First-principles data

Ca3Zn (space group Cmcm) | MACE-MPA-0 (machine-learned potential) | unit cell volume: 541.3 Å³ | number of atoms in the cell: 16
monoclinic Sn$_{4}$NF$_{4}$Cl (space group Cm) | rVV10 | unit cell volume: 439.8 Å³ | number of atoms in the cell: 20
trigonal HgGaTeI (space group P3m1) | HSE06+D3 | cell volume (Z = 1): 136.0 Å³
rhombohedral CaSc$_{2}$Pd$_{9}$ (space group R$\bar{3}$m) | DFT (r2SCAN) | unit cell volume (hexagonal axes, 36 atoms): 629.6 Å³
orthorhombic Sr$_{4}$NiOsO$_{8}$ (space group Cmmm) | DFT (r2SCAN) | unit-cell volume (28 atoms): 381.1 Å³
rhombohedral TiScO$_{3}$ (space group R3c) | DFT (PBEsol) | unit cell volume (hexagonal axes): 325.3 Å³ | number of atoms in the cell: 30
tetragonal LaAuAg (space group I4mm) | DFT (r2SCAN) | unit cell volume (6 atoms): 143.9 Å³
Bi8SeS5 (space group C2/m) | r²SCAN+D3(BJ) | volume of the conventional unit cell (28 atoms): 806.4 Å³ | volume per atom: 28.80 Å³
cubic CoV (space group Pm$\bar{3}$m) | rev-vdW-DF2 | unit cell volume (2 atoms): 23.76 Å³
Au$_{3}$Zn [R1] | DFT (r2SCAN) | cell volume: 1064 Å³ | number of atoms in the cell: 64
monoclinic KInH$_{2}$O$_{2}$ (space group Pm) | SevenNet-l3i5 (machine-learned potential) (remark: doubtful: it relaxed to a cell whose proportions differ from the given one's by over 8%) | unit cell volume: 87.48 Å³ | number of formula units Z: 1
rhombohedral NiFe (space group R$\bar{3}$m) | SevenNet-0 (machine-learned potential) | volume of the unit cell (hexagonal axes): 67.63 Å³ | number of atoms in the cell: 6